Q: What does PBE give for NbMo2 (Fmmm, no. 69)?
A: The unit cell volume (Z = 4) is 198.0 Å³ and the volume per atom is 16.50 Å³.

Q: What does r2SCAN give for Ba2Ru7O18 (P-1, no. 2)?
A: The cell volume (Z = 1) is 326.4 Å³.

Task: estimate the r²SCAN+U result for CrTeO3 (Pnma, no. 62).
Answer: cell volume (Z = 4) 263.4 Å³ and volume per atom 13.17 Å³

Q: What does BEEF-vdW give for TaPt6Sn (P4/mmm)?
A: The unit cell volume is 133.3 Å³ and the number of formula units Z is 1.

Task: estimate the r2SCAN result for W4Nb3 (R-3m, no. 166).
Answer: unit cell volume (hexagonal axes) 350.6 Å³ and number of formula units Z 3

Task: estimate the MACE-MPA-0 (machine-learned potential) result for Y2O3 (Pbcn, no. 60).
Answer: cell volume V 289.1 Å³, number of atoms in the cell 20 and volume per atom 14.45 Å³

Q: What does PBE+U give for Sr2CaCr2O7 (Cmcm, no. 63)?
A: The volume of the unit cell (Z = 4) is 595.2 Å³.

Q: What does GFN1-xTB (tight binding) give for IrNi3Si8 (Cmmm)?
A: The cell volume V is 368.5 Å³, the number of formula units Z is 2 and the volume per atom is 15.35 Å³.

Q: What does r²SCANh give for K2PtAs2 (Cmcm, no. 63)?
A: The volume of the unit cell (20 atoms) is 563.6 Å³.

Q: What does r²SCAN+rVV10 give for GeSeS (P-4, no. 81)?
A: The unit cell volume is 301.1 Å³ and the number of atoms in the cell is 12.

Q: What does GFN1-xTB (tight binding) give for 4H-Si (P63/mmc, no. 194)?
A: The unit cell volume is 176.0 Å³ and the number of atoms in the cell is 8.

Task: estimate the HSEsol+SOC result for La2Ti2HfZrPt4 (C222, no. 21).
Answer: conventional cell volume 427.3 Å³ and number of atoms in the cell 20

Task: estimate the PBE result for fluorite IrO2 (Fm-3m, no. 225).
Answer: unit cell volume (Z = 4) 122.1 Å³

Task: estimate the r2SCAN result for Ta3Mo2Sb2 (I4/mmm, no. 139).
Answer: unit-cell volume (14 atoms) 284.2 Å³

Q: What does r2SCAN give for TlCuCdSiS4 (P31, no. 144)?
A: The conventional cell volume (24 atoms) is 534.7 Å³.

Q: What does AM05 give for MgTiAgIn (P4mm)?
A: The volume of the conventional unit cell (Z = 1) is 74.22 Å³.

Q: What does r²SCAN+rVV10 give for Sr4Bi2Se (I-42d, no. 122)?
A: The cell volume V (28 atoms) is 973.6 Å³.

Q: What does r2SCAN give for SmPdZn (P-62m, no. 189)?
A: The cell volume (Z = 3) is 182.2 Å³.

Q: What does r²SCAN+D3(BJ) give for W2SnS5Te (Cm, no. 8)?
A: The cell volume is 388.8 Å³ and the number of formula units Z is 2.

Q: What does PBEsol give for Sn2Ge2SSe3 (Cm, no. 8)?
A: The volume of the conventional unit cell is 373.6 Å³, the number of atoms in the cell is 16 and the volume per atom is 23.35 Å³.

Task: estimate the PBE+D3(BJ) result for SnHf2MoS8 (P3m1, no. 156).
Answer: volume of the conventional unit cell (Z = 1) 246.3 Å³ and volume per atom 20.53 Å³

Q: What does r²SCAN+rVV10 give for KLiMgSiS4 (I-4, no. 82)?
A: The unit-cell volume (Z = 2) is 346.2 Å³.

Q: What does r²SCAN+rVV10 give for ThHfO4 (I41/a, no. 88)?
A: The volume of the unit cell (Z = 4) is 319.0 Å³.

Task: estimate the r²SCAN+rVV10 result for Y10Sb3Se7 (C2/m, no. 12).
Answer: unit cell volume (40 atoms) 1017 Å³

Task: estimate the LDA result for WO2 (Fddd, no. 70).
Answer: cell volume V (Z = 8) 252.3 Å³

Q: What does PET-OMAD-S (machine-learned potential) give for Ti3TaAl2C2 (P3m1, no. 156)?
A: The cell volume V is 109.7 Å³, the number of atoms in the cell is 8 and the volume per atom is 13.71 Å³.

Q: What does r2SCAN give for RbCrI3 (Pnma, no. 62)?
A: The volume of the unit cell (Z = 4) is 739.6 Å³.

Task: estimate the r2SCAN result for Ca3Zn2P4 (C2/m, no. 12).
Answer: volume of the unit cell 365.0 Å³ and number of atoms in the cell 18

Task: estimate the PBE result for Cs2BaEuI6 (R3).
Answer: unit cell volume (hexagonal axes, 30 atoms) 1953 Å³

Q: What does SevenNet-0 (machine-learned potential) give for CrO (P42/mmc, no. 131) (remark: not the ground state)?
A: The unit cell volume is 50.11 Å³ and the number of formula units Z is 2.

Task: estimate the r2SCAN result for Th2NiSi4Te2 (I4/mmm, no. 139).
Answer: conventional cell volume (18 atoms) 400.5 Å³ and volume per atom 22.25 Å³

Task: estimate the PBE result for GeSiO4 (P21, no. 4).
Answer: volume of the unit cell 185.6 Å³, number of formula units Z 2 and volume per atom 15.47 Å³